Computed values

formula	symmetry	theory	remark	result
Fm-3m Pt(111) on R-3 MgTiO3(0001)	-	r2SCAN+rVV10 with HSE06 band edges	this method failed a lab check: a barrier's change between two metals on one substrate	electron barrier height 2.10 eV; hole barrier height 3.16 eV
Cu2AlSnSe4	I-42m, no. 121	r²SCAN	-	bulk modulus K 60 GPa
MgPtAu2O4	P2/m, no. 10	r²SCAN	-	a-axis lattice thermal conductivity at 300 K (r2SCAN, phonon BTE) 12.94 W m-1 K-1; lattice thermal cond. κ_latt ∥ b (T = 300 K, r2SCAN, Boltzmann eq.) 31.89 W m-1 K-1; lattice contribution to the c-axis thermal conductivity at 300 K from Boltzmann transport theory at the r2SCAN level 30.89 W m-1 K-1; κ-weighted median phonon MFP (r2SCAN, BTE, 300 K) 84.8 nm; average LTC at 300 K excluding isotope scattering, from r2SCAN Boltzmann transport calculations 26.16 W m-1 K-1; four-phonon contribution to the total scattering rate of heat-carrying phonons at 300 K (BTE, r2SCAN) 14.3 %
BeHg4Se5	I-4, no. 82	HSE	-	calculated minimum direct band gap 0.593 eV